First-principles data

monoclinic hafnium dioxide in P2₁/c, No. 14, oxygen–tin defect pair (Oᵢ–Sn_{Hf}) by PBE0 (remark: the host may rearrange around Sn_Hf–O_i(-4)) → binding energy (positive if they attract) (Sn_Hf(-2) + O_i(-2) → Sn_Hf–O_i(-4)) -0.13 eV
hafnium zirconate in Pc, No. 7, scandium–scandium defect pair (ScHf–ScHf), alloy with ordered site occupancy by PBE0 → binding energy (positive if they attract) (Sc_Hf(0) + Sc_Hf(0) → Sc_Hf–Sc_Hf(0)) 1.08 eV, binding energy (positive if they attract) (Sc_Hf(-1) + Sc_Hf(-1) → Sc_Hf–Sc_Hf(-2)) -0.15 eV
α-gallium mononitride, zinc–arsenic defect pair (ZnGa–AsN) by HSE (remark: As_N–Zn_Ga(+3) can rearrange into a lower defect; As_N–Zn_Ga can rearrange into a lower defect) → binding energy (positive if they attract) (Fermi level at the valence band's top) 1.64 eV
4H-carborundum, scandium–germanium defect pair (ScSi–GeSi) by r²SCAN → binding energy (positive if they attract) (Ge_Si(0) + Sc_Si(0) → Ge_Si–Sc_Si(0)) -0.06 eV, binding energy (positive if they attract) (Ge_Si(0) + Sc_Si(-1) → Ge_Si–Sc_Si(-1)) -0.07 eV
c-elemental silicon, nitrogen-vacancy complex (VSi–NSi) by HSE (remark: the host may rearrange around v_Si(-2)) → binding energy (positive if they attract) (Fermi level at the conduction band's bottom) 1.98 eV
tetragonal germanium oxide, gallium–fluorine defect pair (GaGe–FO) by HSE → binding energy (positive if they attract) (Fermi level at the valence band's top) 0.47 eV, binding energy (positive if they attract) (Fermi level at mid-gap) 0.70 eV, binding energy (positive if they attract) (Fermi level at the conduction band's bottom) 0.70 eV, binding energy (positive if they attract) (between neutral defects) 4.21 eV
alpha-quartz silicon(IV) oxide, oxygen–oxygen defect pair (Oᵢ–Oᵢ) by HSE → binding energy (positive if they attract) (Fermi level at the valence band's top) 0.57 eV, binding energy (positive if they attract) (Fermi level at mid-gap) 1.98 eV, binding energy (positive if they attract) (between neutral defects) 1.98 eV